Computed values

According to r²SCAN, β-CuAlO2 has a unit cell volume of 175.7 Å³ and a number of formula units Z of 4.